Simulation summary

Within HSE06+BSE, AlB2N3 in P-4m2 (+1% biaxial strain in the (001) plane) is found to have a refractive index at 589 nm including excitonic effects of 2.194.

Within r2SCAN, Y₃Rh₇P₄ in C2/m is found to have a mean ε2 over 800–2500 nm (interband only, no Drude term) of 30.

Within r2SCAN, Fe₃Pd₁₂Zn in P4/mmm is found to have a g(EF) of 0.62 per eV per atom.

Ca4Au3Sn in R-3m was studied in r2SCAN, where its mean atoms-in-molecules (AIM) basin volume for Ca equals 14.1 Å^3, its mean atoms-in-molecules (AIM) basin volume for Au equals 34.0 Å^3 and its mean atoms-in-molecules (AIM) basin volume for Sn equals 38.8 Å^3.

Zn₂Si₂AsP₃ in C2 was studied in HSE06 with spin–orbit coupling, where its electrical conductivity per relaxation time σ/τ of the undoped material in its most conductive direction at 900 K equals 6.9e-05 ×10¹⁸ per Ω m s, its relaxation-time-normalized conductivity at 900 K (undoped, second-highest principal value) equals 6.2e-05 ×10¹⁸ per Ω m s and its lowest principal conductivity over scattering time at 900 K without doping equals 5.8e-05 ×10¹⁸ per Ω m s.

Within r2SCAN, Hf₃Rh₂PdAl₃ in P6̄2m is found to have a V/N of 16.9 A^3/atom.

Within r2SCAN+rVV10, against HSE06's band edges, Mg on Al's site in Al3AsP2 in Cmc21 is found to have an acceptor ionisation energy (EA − EV) of 0.22 eV and a depth of the defect's deepest level from the nearer band edge of 0.22 eV.

Li₃Rh₆Si₂Ge in Immm was studied in HSE06, where its bulk modulus K equals 208 GPa.